DFT results

Task: estimate the PET-OMAD-S (machine-learned potential) result for LaO2Rb [No. 166].
Answer: standard entropy at 298.15 K 128.76 J/(mol K)

Task: estimate the PBEsol, harmonic, at constant volume result for RbHClF [Pmn21].
Answer: harmonic lattice specific heat at 298 K computed with the PBEsol functional 76.8 J/(mol K)

Q: What does PBEsol, quasi-harmonic to first order, at constant pressure give for shandite-type Pb2Pd3Se2?
A: The heat capacity at constant pressure at 300 K by PBEsol is 175.7 J/(mol K).

Q: What does PBE give for CsCl-type ruthenium aluminide (RuAl)?
A: The coefficient of linear expansion at 300 K averaged over the three principal axes is 8.499 ppm/K, the Grüneisen parameter at 300 K is 1.860, the C_p at 300 K is 46.38 J/(mol K) and the standard entropy at 298.15 K is 52.70 J/(mol K).

Task: estimate the a learned potential, quasi-harmonic to first order, at constant pressure, on a structure that the potential relaxed and DFT didn't result for Y4Sb3 [I-43d].
Answer: C_p at 300 K (MLIP) 172.2 J/(mol K)

Q: What does self-consistent phonons (a learned potential corrected by r2SCAN+rVV10, on DFT's structure as the potential relaxed it when warm) give for RbIrTe2 [R-3m] (temperature: 300)?
A: The F_vib(300 K, SCPH, r2SCAN-corrected MLIP) is -48.9 meV/atom, the SCPH phonon entropy S_ph(300 K) from an ML potential with an r²SCAN correction is 165.2 J/(mol K) and the dynamical stabilization temperature (SCPH, r2SCAN-corrected potential) is 0.0 K.

Q: What does self-consistent phonons (a learned potential corrected by r2SCAN, on DFT's structure as the potential relaxed it when warm) give for GaHSiSr [No. 156] (temperature: 300)?
A: The SCPH phonon entropy S_ph(300 K) from an ML potential with an r²SCAN correction is 101.2 J/(mol K) and the dynamical stabilization temperature (SCPH, r2SCAN-corrected potential) is 0.0 K.

Q: What does PBEsol give for Ca2N [R-3m]?
A: The lowest Γ-point phonon frequency excluding acoustic modes (imaginary reported as negative) is 171.2 cm^-1, the coefficient of linear expansion at 300 K averaged over the three principal axes is 10.44 ppm/K, the Grüneisen parameter at 300 K is 0.670, the C_p at 300 K is 66.75 J/(mol K) and the standard entropy at 298.15 K is 74.13 J/(mol K).

Q: What does r2SCAN, harmonic give for Au2InSn3 [No. 224]?
A: The high-to-low edge ratio of the lowest-lying vibrational band gap at the r2SCAN level (1 if no gap opens) is 1, the DFT-r2SCAN zero point energy is 15.9 meV/atom and the entropy of lattice vibrations at 298 K at the r2SCAN level is 301.8 J/(mol K).

Q: What does a learned potential, harmonic, at constant volume, on a structure that the potential relaxed and DFT didn't give for ClILa2O6 [No. 1] (element: I)?
A: The harmonic heat capacity at 298 K by a learned potential is 193 J/(mol K).

Q: What does PBEsol give for rock-salt aluminum nitride (AlN)?
A: The coefficient of linear expansion at 300 K averaged over the three principal axes is 6.937 ppm/K, the Grüneisen parameter at 300 K is 1.692, the C_p at 300 K is 32.60 J/(mol K) and the standard entropy at 298.15 K is 20.76 J/(mol K).
Experimentally, AlN (P63mc) has a heat capacity of 29.6 J/(mol K) (300 K). Experimentally, AlN (hexagonal, P63mc) has a linear thermal expansion coefficient of 4.6 10⁻⁶/K and a standard entropy of 20 J/(mol K) (298.15 K).

Q: What does PET-OMAD-S (machine-learned potential) give for HfCu2In [Fm-3m]?
A: The lowest Γ-point phonon frequency excluding acoustic modes (imaginary reported as negative) is 133.7 cm^-1, the coefficient of linear expansion at 300 K averaged over the three principal axes is 13.98 ppm/K, the Grüneisen parameter at 300 K is 2.079, the C_p at 300 K is 98.92 J/(mol K) and the standard entropy at 298.15 K is 156.32 J/(mol K).

Task: estimate the harmonic phonons (r2SCAN+U, with PBEsol+U's Born charges) result for FLi2MnO2 [No. 12].
Answer: first phononic bandgap edge ratio f_upper/f_lower from r2SCAN+U (1 when there is no gap) 1, zero-point energy (r2SCAN+U) 64.3 meV/atom, vibrational contribution to the entropy at T = 298 K from r2SCAN with a Hubbard U correction 106.2 J/(mol K) and phonon heat capacity at 298 K in the harmonic approximation (r2SCAN+U) 117.0 J/(mol K)

Q: What does a learned potential, quasi-harmonic to first order, at constant pressure, on a structure that the potential relaxed and DFT didn't give for CuGaLi [No. 164]?
A: The C_p at 300 K (MLIP) is 69.9 J/(mol K).

Q: What does r2SCAN+rVV10, harmonic give for BaO7UW [No. 63]?
A: The high-to-low edge ratio of the lowest-lying vibrational band gap at the r2SCAN level (1 if no gap opens) is 1.06, the DFT-r2SCAN zero point energy is 62.3 meV/atom and the entropy of lattice vibrations at 298 K at the r2SCAN level is 232 J/(mol K).

Q: What does PET-OMAD-S (machine-learned potential) give for PbFBr [P4/nmm]?
A: The lowest Γ-point phonon frequency excluding acoustic modes (imaginary reported as negative) is 42.20 cm^-1, the coefficient of linear expansion at 300 K averaged over the three principal axes is 34.56 ppm/K, the Grüneisen parameter at 300 K is 2.255, the C_p at 300 K is 77.43 J/(mol K) and the standard entropy at 298.15 K is 132.84 J/(mol K).

Q: What does PBEsol, quasi-harmonic to first order, at constant pressure, with the electrons' part, if any give for DyLi3Sb2 [No. 164]?
A: The heat capacity at constant pressure at 300 K by PBEsol is 139.2 J/(mol K).

Q: What does a learned potential, harmonic, at constant volume, on a structure that the potential relaxed and DFT didn't give for KNiSnO4 [C2]?
A: The harmonic heat capacity at 298 K by a learned potential is 133.0 J/(mol K).

Task: estimate the r2SCAN, harmonic, at constant volume result for Bi2K2SrZn [No. 166] (element: Sr).
Answer: C_V(298 K) from r2SCAN harmonic phonons 147.0 J/(mol K)

Q: What does PET-OMAD-S (machine-learned potential) give for niobium monocarbide (NbC) [No. 194]?
A: The lowest Γ-point phonon frequency excluding acoustic modes (imaginary reported as negative) is 166.3 cm^-1, the coefficient of linear expansion at 300 K averaged over the three principal axes is 5.404 ppm/K, the CTE perpendicular to c at 300 K is 6.584 ppm/K, the linear expansion coefficient α_∥c at 300 K is 3.045 ppm/K, the Grüneisen parameter at 300 K is 1.662 and the C_p at 300 K is 36.90 J/(mol K).
Experiment gives NbC (Fm-3m) a linear thermal expansion coefficient of 6.5 10⁻⁶/K (298 K) and a heat capacity of 36.86 J/(mol K) (298.15 K). Experiment gives NbC (face-centred cubic, Fm-3m) a linear thermal expansion coefficient of 6.84 10⁻⁶/K. Experiment gives NbC (fcc, Fm-3m) a linear thermal expansion coefficient of 6.7 10⁻⁶/K.

Task: estimate the self-consistent phonons (a learned potential corrected by r2SCAN, on DFT's structure as the potential relaxed it when warm) result for GeHLiTh [No. 187] (temperature: 300).
Answer: F_vib(300 K, SCPH, r2SCAN-corrected MLIP) 34.9 meV/atom, SCPH phonon entropy S_ph(300 K) from an ML potential with an r²SCAN correction 92.8 J/(mol K) and dynamical stabilization temperature (SCPH, r2SCAN-corrected potential) 0.0 K

Task: estimate the PET-OMAD-S (machine-learned potential) result for matlockite ClFPb.
Answer: lowest Γ-point phonon frequency excluding acoustic modes (imaginary reported as negative) 45.31 cm^-1, coefficient of linear expansion at 300 K averaged over the three principal axes 31.68 ppm/K, CTE perpendicular to c at 300 K 33.50 ppm/K, linear expansion coefficient α_∥c at 300 K 28.04 ppm/K, Grüneisen parameter at 300 K 2.554 and C_p at 300 K 76.86 J/(mol K)

Task: estimate the PBEsol, quasi-harmonic to first order, at constant pressure, with the electrons' part, if any result for Cu3Ho5Ru2 [No. 166].
Answer: heat capacity at constant pressure at 300 K by PBEsol 251 J/(mol K)

Task: estimate the PBEsol result for zinc telluride (ZnTe) [No. 216].
Answer: coefficient of linear expansion at 300 K averaged over the three principal axes 8.160 ppm/K, Grüneisen parameter at 300 K 0.869, C_p at 300 K 48.36 J/(mol K) and standard entropy at 298.15 K 81.76 J/(mol K)
In the lab, it shows a linear thermal expansion coefficient of 8.2 10⁻⁶/K (300 K), a Grüneisen parameter of 0.07 (zincblende, low-temperature limit, from thermal expansion), a heat capacity of 49.7 J/(mol K) (zincblende, 298 K) and a standard entropy of 77.8 J/(mol K) (zincblende, 298 K).